formula & space group & theory & result \\
\hline
NaLi$_2$AcP$_2$ & No. 164 & PET-OMat-S (machine-learned potential) & unit cell volume (6 atoms) 122.0 Å³ \\
Mn$_3$Al$_5$ & No. 123 & PBEsol & conventional cell volume 103.2 Å³; number of formula units Z 1; volume per atom 12.90 Å³ \\